DFT results

| crystal | space group | method | result |
|---|---|---|---|
| ZnSi2As2 | P2221 | r²SCAN | total magnetic moment per formula unit 0.00 μB |
| rhombohedral ThB₂C | No. 166 | r²SCAN | total magnetic moment per formula unit 0.00 μB |
| Mn3Si2Te6 | P-31c | r2SCAN+rVV10 | magnetic moment per formula unit 5.00 μB |
| orthorhombic AlTi₃N | No. 63 | LDA | total spin moment 0.00 μB per formula unit |